First-principles data

Formula	Symmetry	Theory	Lightness (L*)	Color coordinate a*	CIE b*	Chroma C*
CaRhN	P4/mmm	r²SCAN	83	-2	7	8
Sr2GaBiP	P21/m	r2SCAN+rVV10	63	2	-2	3
ScRhSi2	Pnma	r²SCAN	77	-3	-1	3
Rh3Ga4	R-3m	r²SCAN	79	-3	12	12
YMg2Ga2	I4/mmm	r²SCAN	81	1	9	9
La3Pd4Si2	C2/m	r²SCAN	75	7	4	8
Y2Zn3Ga2	C2/m	r²SCAN	78	1	1	1
AgPSe	Pnma	r²SCAN	65	0.00	-3	3
Sc2CuAl	Fm-3m	r²SCAN	74	0.00	5	5
Ca2Mg3Au2	C2/m	r²SCAN	88	-1	2	3
CsCd4Sb3	P4/mmm	r2SCAN+rVV10	75	0.00	-2	2
WRh5Pt2	I4/mmm	r²SCAN	88	-1	2	2
NbWMo3	C2/m	r²SCAN	81	1	-1	2
La2NiS	Cmcm	r²SCAN	75	3	8	8
Li2La2Si3	Cmcm	r²SCAN	74	0.00	2	2
FeCo4Ni4	I4/mmm	r²SCAN	83	1	0.00	1